Computed values

| formula | space group | case | functional | remark | reciprocal of the direction-averaged inverse hole effective mass [m_0] | lab value |
|---|---|---|---|---|---|---|
| titanium dioxide | #227 | -1.2% isotropic strain within the (001) plane | PBE+U | doubtful | 1.432 | unstrained TiO2 (anatase, I41/amd): hole mass 0.8 m_e (298 K) |